First-principles data

The V_Ga defect in Sr3Ga3SbSi2O14 (P321, no. 150) was studied in HSE06, where its (2+/3+) defect level above the top of the valence band equals 1.17 eV, its (2+/3+) defect level below the bottom of the conduction band equals 4.34 eV and its (+/2+) defect level below the bottom of the conduction band equals 3.98 eV.
Within r²SCAN with HSE06 band edges, O vacancy in BaSi(PO4)2 (C2/m) (site 4i at 0.32 0 0.88) (remark: further charges may be stable) is found to have a (0/2+) defect level above the top of the valence band of 2.60 eV, a (0/2+) defect level below the bottom of the conduction band of 4.79 eV, a (2-/0) defect level above the top of the valence band of 6.82 eV and a (2-/0) defect level below the bottom of the conduction band of 0.58 eV.
A samarium atom occupying an arsenic lattice site in As2Se2S (C2/m) (Wyckoff site 4i, x = 0.29, y = 0, z = 0.87) was studied in r²SCAN+rVV10 with HSE06 band edges (remark: further charges may be stable; 4f levels left out), where its (2-/0) defect level above the top of the valence band equals 0.81 eV and its (2-/0) defect level below the bottom of the conduction band equals 0.30 eV.
Within r²SCAN+rVV10 with HSE06 band edges, the Li_Cd defect in ordered Cd0.5Zn0.5Te (Cm, no. 8) (Wyckoff position 2a (0.24, 0, 0.74)) is found to have an acceptor ionization energy (-/0) of 0.04 eV and a (-/0) defect level below the bottom of the conduction band of 1.79 eV.
Within r²SCAN+rVV10 with HSE06 band edges, the Cr_Sn defect in MgSnAsP (I2_12_12_1, no. 24) is found to have a (0/+) defect level above the top of the valence band of 0.10 eV, a donor ionization energy (0/+) of 1.61 eV, an acceptor ionization energy (-/0) of 1.14 eV and a (-/0) defect level below the bottom of the conduction band of 0.57 eV.
Within r²SCAN with HSE06 band edges, K on Cs's site in Cs4Mg3H10 (Cmce) (site 8f at 0 0.05 0.36) is found to have a (0/2+) defect level above the top of the valence band of 1.25 eV and a (0/2+) defect level below the bottom of the conduction band of 3.02 eV.
Within HSE06, the Ge_Ti defect in amorphous O66.67Ti33.33 (average over sites) (remark: this method failed its lab check; a learned potential made the glass; the carrier often lies away from the defect) is found to have a (0/+) defect level above the top of the valence band of 1.13 eV, a donor ionization energy (0/+) of 3.11 eV, an acceptor ionization energy (-/0) of 3.53 eV, a (-/0) defect level below the bottom of the conduction band of 0.71 eV and a (2-/-) defect level above the top of the valence band of 3.85 eV.
Within r²SCAN+rVV10 with HSE06 band edges, the V_O defect in Rb2K2OI2 (I4/mmm, no. 139) (remark: further charges may be stable) is found to have a (+/2+) defect level above the top of the valence band of 0.45 eV, a (+/2+) defect level below the bottom of the conduction band of 1.99 eV, a (0/+) defect level above the top of the valence band of 2.15 eV and a donor ionization energy (0/+) of 0.29 eV.
Within DD-RSH-CAM, Al on Si's site in MgAl2SiN4 (I-42m) is found to have an acceptor ionization energy (-/0) of 1.54 eV and a (-/0) defect level below the bottom of the conduction band of 3.96 eV.
Within DD-RSH-CAM, the H_i defect in tetragonal BaSnF4 is found to have a (-/+) defect level above the top of the valence band of 3.71 eV and a (-/+) defect level below the bottom of the conduction band of 2.05 eV.
A vacancy of O next to a vacancy of Si in ZrSiO4 (I41/amd) was studied in PBE0 (remark: v_O–v_Si can rearrange into a lower defect), where its (3-/2-) defect level above the top of the valence band equals 6.15 eV.
Within r²SCAN with HSE06 band edges, N on Se's site in GaPSeS3 (P1) (remark: further charges may be stable) is found to have an acceptor ionization energy (-/0) of 0.83 eV and a (-/0) defect level below the bottom of the conduction band of 2.30 eV.
Within HSE06, the V_Ga defect in Sr2ScGaS5 (Cmc2_1, no. 36) (remark: further charges may be stable) is found to have a (+/3+) defect level above the top of the valence band of 0.34 eV, a (+/3+) defect level below the bottom of the conduction band of 2.59 eV, a (-/+) defect level above the top of the valence band of 1.33 eV, a (-/+) defect level below the bottom of the conduction band of 1.60 eV, a (3-/-) defect level above the top of the valence band of 1.91 eV and a (3-/-) defect level below the bottom of the conduction band of 1.02 eV.
Within r²SCAN+rVV10 with HSE06 band edges, the Cr_Mg defect in BaMg5Bi4 (P-3m1, no. 164) (Wyckoff position 2d (1/3, 2/3, 0.2)) is found to have a (0/+) defect level above the top of the valence band of 0.00 eV, a donor ionization energy (0/+) of 0.59 eV, an acceptor ionization energy (-/0) of 0.30 eV and a (-/0) defect level below the bottom of the conduction band of 0.29 eV.
Within HSE06, the La_Sn defect in amorphous O60Sn20Zn20 (average over sites) (remark: this method failed its lab check; a learned potential made the glass) is found to have an acceptor ionization energy (-/0) of 0.89 eV and a (-/0) defect level below the bottom of the conduction band of 1.61 eV.
Within PBE0, the (Y_Hf–F_O) defect complex in hafnon (HfSiO4) (remark: the host may rearrange around F_O–Y_Hf(-2)) is found to have a (2-/0) defect level above the top of the valence band of 6.24 eV.
The N_S defect in Ag2Ga2SeS3 (C2, no. 5) (on the 2b lattice site at 0, 0.27, 0.5) was studied in DD-RSH-CAM, where its acceptor ionization energy (-/0) equals 0.77 eV and its (-/0) defect level below the bottom of the conduction band equals 1.77 eV.
B on N's site next to Be on B's site in h-BN (P63/mmc) was studied in r2SCAN (remark: B_N–Be_B(+1) may not be converged), where its (0/+) defect level above the top of the valence band equals 1.27 eV.
The H_i defect in weberite-type Y3TaO7 (C222_1, no. 20) was studied in HSE06, where its (-/+) defect level above the top of the valence band equals 3.32 eV and its (-/+) defect level below the bottom of the conduction band equals 1.83 eV.
Zr on Hf's site next to a vacancy of O in HfO2 (Pca21) was studied in PBE0, where its (+/2+) defect level above the top of the valence band equals 4.07 eV, its (0/+) defect level above the top of the valence band equals 4.22 eV, its acceptor ionization energy (-/0) equals 5.61 eV and its (2-/-) defect level above the top of the valence band equals 5.83 eV.
The Sc_i defect in Sc11Nb3O24 (P1, no. 1) was studied in r²SCAN with HSE06 band edges, where its (2+/3+) defect level above the top of the valence band equals 3.38 eV and its (2+/3+) defect level below the bottom of the conduction band equals 1.14 eV.
The Mg_Cu defect in Cu2ZnSnSeS3 (P1, no. 1) (Wyckoff position 1a (0.21, 0.74, 0.47)) was studied in HSE06, where its (0/+) defect level above the top of the valence band equals 1.14 eV and its donor ionization energy (0/+) equals 0.01 eV.
The (Y_Al–La_Al) defect complex in corundum (Al2O3) was studied in HSE06 (remark: some electrons of La_Al–Y_Al(-2) may be the host's own), where its (2-/-) defect level above the top of the valence band equals 8.02 eV and its (2-/-) defect level below the bottom of the conduction band equals 0.09 eV.
Nb on Zr's site in NaCuZrS3 (Cmcm) was studied in r²SCAN with HSE06 band edges, where its (0/+) defect level above the top of the valence band equals 0.80 eV and its donor ionization energy (0/+) equals 0.60 eV.